C6H4CuN2O10 (C2/c, monoclinic) by r2SCAN+U+rVV10 → mean Bader charge (Cu) 1.33 e, mean Bader charge (C) 0.75 e, mean Bader charge (O) -0.91 e, mean Bader charge (N) 0.33 e, mean Bader charge (H) 0.64 e
CrPd6Cu2 (C2/m) by DFT (r2SCAN) → mean Bader charge (Cr) 1.02 e, mean Bader charge (Pd) -0.23 e, mean Bader charge (Cu) 0.19 e
AuAgSb4 (P2/m, monoclinic) by r2SCAN+rVV10 → mean Bader charge (Ag) -0.11 e, mean Bader charge (Au) -0.55 e, mean Bader charge (Sb) 0.17 e
Ga2CuLaSi (Imm2, orthorhombic) by DFT (r2SCAN) → mean Bader charge (La) 1.47 e, mean Bader charge (Cu) -0.33 e, mean Bader charge (Ga) -0.26 e, mean Bader charge (Si) -0.62 e
Zn4Cu2Pd (I4/mmm, tetragonal) by DFT (r2SCAN) → mean Bader charge (Pd) -0.63 e, mean Bader charge (Cu) -0.20 e, mean Bader charge (Zn) 0.26 e
SnRh2LaSb (P4/nmm, tetragonal) by DFT (r2SCAN) → mean Bader charge (La) 1.60 e, mean Bader charge (Rh) -0.90 e, mean Bader charge (Sn) 0.22 e, mean Bader charge (Sb) -0.01 e
MgCaSrCl6 (P-31c, trigonal) by r2SCAN+rVV10 → mean Bader charge (Sr) 1.66 e, mean Bader charge (Ca) 1.60 e, mean Bader charge (Mg) 1.74 e, mean Bader charge (Cl) -0.83 e
Rh3Sr2Ge2 (Pmma, orthorhombic) by DFT (r2SCAN) → mean Bader charge (Sr) 1.34 e, mean Bader charge (Rh) -0.71 e, mean Bader charge (Ge) -0.28 e
Pt2CoMg (P4/mmm, tetragonal) by DFT (r2SCAN) → mean Bader charge (Mg) 1.61 e, mean Bader charge (Co) 0.62 e, mean Bader charge (Pt) -1.12 e
TiYP2 (R-3m, rhombohedral) by DFT (r2SCAN) → mean Bader charge (Y) 1.76 e, mean Bader charge (Ti) 1.59 e, mean Bader charge (P) -1.67 e
SrLaNi2Sn4 (Amm2) by DFT (r2SCAN) → mean Bader charge (Sr) 1.37 e, mean Bader charge (La) 1.49 e, mean Bader charge (Ni) -0.63 e, mean Bader charge (Sn) -0.40 e
AlAuNi2 (Pmmn, orthorhombic) by DFT (r2SCAN) → mean Bader charge (Ni) -0.33 e, mean Bader charge (Au) -1.24 e, mean Bader charge (Al) 1.91 e
In4Ag3Sr2Ge (P-4m2, tetragonal) by DFT (r2SCAN) → mean Bader charge (Sr) 1.41 e, mean Bader charge (Ag) -0.69 e, mean Bader charge (In) -0.04 e, mean Bader charge (Ge) -0.61 e
lacunar spinel Ti4GaS8 by DFT (r2SCAN) → mean Bader charge (Ga) 1.33 e, mean Bader charge (Ti) 1.76 e, mean Bader charge (S) -1.05 e
NbSe4 (P4/mcc, tetragonal) by DFT (r2SCAN) → mean Bader charge (Nb) 1.58 e, mean Bader charge (Se) -0.39 e
C10H12MnN6O2Se2 (P21/c, monoclinic) by r2SCAN+rVV10 → mean Bader charge (Mn) 1.58 e, mean Bader charge (C) 0.59 e, mean Bader charge (O) -1.28 e, mean Bader charge (N) -1.37 e, mean Bader charge (H) 0.28 e, mean Bader charge (Se) -0.05 e
C21H14ClFO2 (P-1, triclinic) by r2SCAN+rVV10 → mean Bader charge (C) 0.10 e, mean Bader charge (H) 0.08 e, mean Bader charge (O) -1.20 e, mean Bader charge (Cl) -0.24 e, mean Bader charge (F) -0.68 e
Na5B2P3O13 (P21, monoclinic) by DFT (r2SCAN) → mean Bader charge (Na) 0.90 e, mean Bader charge (B) 2.44 e, mean Bader charge (P) 3.86 e, mean Bader charge (O) -1.61 e
TiNi3Pt4 (I4/mmm) by DFT (r2SCAN) → mean Bader charge (Ti) 1.66 e, mean Bader charge (Ni) 0.30 e, mean Bader charge (Pt) -0.64 e
BaVS2O8 (R-3, rhombohedral) by r2SCAN+U → mean Bader charge (Ba) 1.71 e, mean Bader charge (V) 1.63 e, mean Bader charge (S) 4.07 e, mean Bader charge (O) -1.44 e
CrBa2F6 (P21/c, monoclinic) by r2SCAN+U → mean Bader charge (Ba) 1.73 e, mean Bader charge (Cr) 1.55 e, mean Bader charge (F) -0.83 e
Be2AgCsCl6 (C2/c, monoclinic) by r2SCAN+rVV10 → mean Bader charge (Cs) 0.90 e, mean Bader charge (Ag) 0.61 e, mean Bader charge (Be) 1.72 e, mean Bader charge (Cl) -0.82 e
Sr2Au3Sn4Bi (P-4m2) by DFT (r2SCAN) → mean Bader charge (Sr) 1.45 e, mean Bader charge (Au) -1.10 e, mean Bader charge (Sn) 0.14 e, mean Bader charge (Bi) -0.16 e
Ga4ZnCu3Y2 (P-4m2, tetragonal) by DFT (r2SCAN) → mean Bader charge (Y) 1.72 e, mean Bader charge (Cu) -0.64 e, mean Bader charge (Zn) -0.20 e, mean Bader charge (Ga) -0.32 e
Zr3Au2Zn9 (Immm) by DFT (r2SCAN) → mean Bader charge (Zr) 1.52 e, mean Bader charge (Au) -1.10 e, mean Bader charge (Zn) -0.26 e
Ni3Te2 (R32, rhombohedral) by DFT (r2SCAN) → mean Bader charge (Ni) 0.04 e, mean Bader charge (Te) -0.07 e
tvalchrelidzeite (Hg3SbAsS3) by r2SCAN+rVV10 → mean Bader charge (Hg) 0.35 e, mean Bader charge (Sb) 1.23 e, mean Bader charge (As) -0.03 e, mean Bader charge (S) -0.75 e
Sn4In4Sr3 (Immm, orthorhombic) by DFT (r2SCAN) → mean Bader charge (Sr) 1.38 e, mean Bader charge (In) -0.15 e, mean Bader charge (Sn) -0.88 e
ZrPuAs2 (R-3m, rhombohedral) by DFT (r2SCAN) → mean Bader charge (Pu) 1.39 e, mean Bader charge (Zr) 1.74 e, mean Bader charge (As) -1.56 e
AlRh3La2Si4 (P-4m2, tetragonal) by DFT (r2SCAN) → mean Bader charge (La) 1.55 e, mean Bader charge (Rh) -1.28 e, mean Bader charge (Al) 1.68 e, mean Bader charge (Si) -0.24 e
Rb3LaSb2O8 (P-3m1) by DFT (r2SCAN) → mean Bader charge (Rb) 0.86 e, mean Bader charge (La) 2.23 e, mean Bader charge (Sb) 2.80 e, mean Bader charge (O) -1.30 e
AgSr5O6 (C2/m, monoclinic) by DFT (r2SCAN) → mean Bader charge (Ag) 0.72 e, mean Bader charge (Sr) 1.54 e, mean Bader charge (O) -1.40 e